Computed values

| crystal | space group | system | functional | atomic volume [Å3/atom] |
|---|---|---|---|---|
| CaZrTiPt₂ | I-4m2, no. 119 | - | PET-OMAD-S (machine-learned potential) | 21.2 |
| Ge₆H₁₂N₃OP | R3m, no. 160 | - | rVV10 | 13.3 |
| C₁₂H₈CoN₄O₂ | P2₁/c, no. 14 | - | r2SCAN+rVV10 | 10.2 |
| HgCd₃Se₂Te₂ | R3m, no. 160 | -2% isotropic strain within the (10-10) plane | PET-OMAD-S (machine-learned potential) | 30.7 |